Calculated properties

When tetragonal Co4Nb4Si7 (I4/mmm, #139) is calculated with r2SCAN, the electron phonon coupling lambda is 0.35, the three lowest branches share of lambda is 4 %, the superconducting temperature is 0.15 K, the superconducting temperature anisotropic is 0.22 K, the superconducting temperature by McMillan's formula is 0.17 K and the superconducting temperature by Allen and Dynes formula is 0.17 K.
When orthorhombic AuY2 (Pnma, #62) is calculated with r2SCAN, the electron phonon coupling lambda is 0.45, the three lowest branches share of lambda is 16 %, the superconducting temperature is 0.42 K, the superconducting temperature anisotropic is 0.53 K, the superconducting temperature by McMillan's formula is 0.50 K and the superconducting temperature by Allen and Dynes formula is 0.51 K.
When Ni2Pd (Immm) is calculated with PBEsol, the electron phonon coupling lambda (carriers by spin, minority) is 0.41 and the transport electron phonon coupling (carriers by spin, minority) is 0.45.
When cubic HgTb (Pm-3m, #221) is calculated with r2SCAN, the electron phonon coupling lambda is 0.67, the three lowest branches share of lambda is 68 %, the superconducting temperature without 4f moments is 1.5 K, the superconducting temperature anisotropic without 4f moments is 1.5 K, the superconducting temperature by McMillan's formula without 4f moments is 1.7 K and the superconducting temperature by Allen and Dynes formula without 4f moments is 1.7 K.
We ran r2SCAN on rhombohedral GaZr2C (R-3m, #166) and found that its electron phonon coupling lambda is 0.36, its three lowest branches share of lambda is 55 %, its superconducting temperature is 0.12 K, its superconducting temperature anisotropic is 0.21 K, its superconducting temperature by McMillan's formula is 0.15 K and its superconducting temperature by Allen and Dynes formula is 0.15 K.
We ran PBEsol + spin-orbit coupling on hexagonal PdHfAs (P-62m, #189) and found that its electron phonon coupling lambda is 0.56, its three lowest branches share of lambda is 27 %, its superconducting temperature is 1.5 K, its superconducting temperature anisotropic is 1.5 K, its superconducting temperature by McMillan's formula is 1.7 K and its superconducting temperature by Allen and Dynes formula is 1.7 K.
We ran r2SCAN on LaZnGa6 (P4/mmm) and found that its electron phonon coupling lambda is 0.50, its three lowest branches share of lambda is 28 %, its superconducting temperature is 0.71 K, its superconducting temperature anisotropic is 0.76 K, its superconducting temperature by McMillan's formula is 0.84 K and its superconducting temperature by Allen and Dynes formula is 0.85 K.
When Heusler InCu2Y is calculated with r2SCAN, the electron phonon coupling lambda is 0.36, the three lowest branches share of lambda is 51 %, the superconducting temperature is 0.00 K, the superconducting temperature anisotropic is 0.00 K, the Sommerfeld coefficient with phonon enhancement is 4.5 mJ/(K² mol of formula units) and the states of both spins at Fermi level is 0.35 per eV per atom.